Compound & Method & Work of separation per unit area [J/m^2] & Closest atomic contact across the interface [Å] & Dipole-induced potential shift at the interface [eV] \\
\hline
P-4m2 InGaSb2(100) [zincblende (110)] on Fm-3m PbTe(110), fit 3 & r2SCAN+rVV10 & 0.823 & 2.89 & 0.271 \\